DFT results

- cubic VSi [P2_13]: DFT-r2SCAN conventional cell volume 104.7 Å³, number of atoms in the cell 8
- rock-salt ZrC [Fm-3m]: DFT-r2SCAN conventional cell volume (Z = 4) 104.6 Å³
- monoclinic NaH2AsO4 [P2_1/c]: r2SCAN+rVV10 conventional cell volume 137.0 Å³, number of atoms in the cell 16, volume per atom 8.560 Å³
- tetragonal Pd3PtAu2Zn2 [I4mm]: DFT-r2SCAN conventional cell volume (Z = 2) 241.7 Å³